1. Sc3B5N8 in P3m1: r2SCAN+D3(BJ) unit cell volume 159.9 Å³, number of atoms in the cell 16, volume per atom 9.996 Å³